Simulation summary

Hf₄CuGaC₂ in P6̄m2 by r²SCAN => bare Drude plasma energy 3.67 eV, lowest unscreened intraband plasma energy over electric-field directions 2.29 eV, lowest volume plasmon energy E_p 17.69 eV, Q_LSP (−ε′/ε″) at 633 nm 0.07, solar absorptance of an opaque sample 46 %, visible light transmittance of a 10 nm film 40 %
Rh2AgSi in P4/mmm by r²SCAN => bare Drude plasma energy 5.62 eV, lowest unscreened intraband plasma energy over electric-field directions 4.68 eV, lowest volume plasmon energy E_p 18.21 eV, Q_LSP (−ε′/ε″) at 633 nm 0.26, solar absorptance of an opaque sample 40 %, visible light transmittance of a 10 nm film 29 %